Within DD-RSH-CAM, the H(i) defect in Mg2CdTe3 [Cc] is found to have a transition level above valence band (+1/-1) of 1.66 eV and a transition level below conduction band (+1/-1) of 1.64 eV.